We ran r2SCAN, harmonic on AuThN (P4/nmm, #129) and found that its high-to-low edge ratio of the lowest-lying vibrational band gap at the r2SCAN level (1 if no gap opens) is 1.62, its r2SCAN zero-point vibrational energy is 39.6 meV per atom and its vibrational contribution to the entropy at 298 K using the r²SCAN functional is 105.9 J/(mol K).
When YRh$_{2}$Zn$_{3}$ (Pma2, #28) (element: Y) is calculated with r2SCAN, harmonic, the high-to-low edge ratio of the lowest-lying vibrational band gap at the r2SCAN level (1 if no gap opens) is 1, the r2SCAN zero-point vibrational energy is 27.7 meV per atom, the vibrational contribution to the entropy at 298 K using the r²SCAN functional is 219.0 J/(mol K), the Y phonon band center from r2SCAN is 109 cm-1, the average force constant of the Y atoms from the r2SCAN meta-GGA is 74 N/m and the one-dimensional root-mean-square displacement of yttrium at 0 K from r2SCAN is 0.0468 Å.